Calculated properties

Compound	Space group	Case	Functional	Remark	Result
Rh3Pu	Pm-3m, No. 221	neutral plutonium antisite on the rhodium site (Pu_{Rh}), 32-site supercell, μ_Pu at the Pu-rich limit	vdW-DF2	doubtful: it includes the strain energy of another functional's geometry	energy of formation -11.9 eV
Pd2Ni2Zr2HfSb4	Pm, No. 6	-	r2SCAN	-	single-crystal elastic constant C11 145 GPa; single-crystal elastic constant C12 87.2 GPa; single-crystal elastic constant C13 79.3 GPa; single-crystal elastic constant C22 154 GPa; single-crystal elastic constant C23 100 GPa; single-crystal elastic constant C33 207 GPa
CsH2F3	P2_12_12_1, No. 19	-	r2SCAN	-	electron Fröhlich parameter αe 5.60; effective LO phonon energy ħω_LO 37 meV
CoInSn	F-43m	-	r2SCAN	-	position of the reflectivity dip 560 nm; reflectivity at the dip 51 %
ZrAuGe2	P4/mmm	-	HSE06	doubtful: the k-mesh, or the interpolation on it, may be too coarse	DOS within ~0.2 eV of EF 0.298 states/eV per atom
Lu2B4O9	C2, No. 5	-	r2SCAN	-	computed VBM–CBM gap 5.1 eV
ZnPdLaGe2	I-4m2, No. 119	+1% isotropic strain within the (110) plane	PBEsol	-	frequency of the lowest Γ-point optical mode (negative values denote imaginary frequencies) 38.24 cm^-1
cubic Ba2MgWO6(111) grown on β-K2SO4(100)	-	-	r2SCAN+rVV10	-	work of interfacial separation 1.13 J/m^2; shortest distance across the interface 2.46 Å; interfacial dipole 0.24 eV
Hf8MnTe6	Pmmn, No. 59	-	r2SCAN+rVV10	-	computed fundamental gap including spin–orbit effects 0.00 eV
ThGaNaCl6	P4_2nm, No. 102	-	r2SCAN+rVV10 shifted to the HSE06 gap	-	refractive index at 589 nm (E ⊥ c) 1.81; refractive index nc at 589 nm 1.84
brownmillerite Sr2In2O5	Ima2	interstitial H	DD-RSH-CAM	-	(+/-) level relative to the valence band maximum 3.29 eV; (+/-) level's depth below the conduction band minimum 0.27 eV
ZnH6S4O16	P2_1/c, No. 14	-	r2SCAN+rVV10	-	2p-projected electron count per O site in the occupied bands 4.9; barycentre of the filled part of the O 2p band referenced to the valence band edge Ev -3.13 eV
Sn2Be2As3P	C2, No. 5	carbon dopant on a phosphorus site (C_{P}), at the chemical potential limit most favorable to the defect	r2SCAN with HSE06 band edges	-	energy of defect formation with the Fermi level at the gap centre 2.06 eV
POCl2F	P2_1/c, No. 14	-	r2SCAN+rVV10	-	E_form -1.7 eV atom⁻¹
NiPdBa2Sb2	P-6m2, No. 187	-	PBEsol+DMFT	-	maximum long-time d-shell magnetic moment in the paramagnetic phase 0.513 μ_B; instantaneous d-shell moment (maximum over sites) 0.992 μ_B; effective mass enhancement 2.403
Fr2Ti2O5	C2/m	-	r2SCAN+U	-	mean on-site force constant Φii of Fr 49 N/m; mean on-site force constant Φii of Ti 473 N/m; mean on-site force constant Φii of O 198 N/m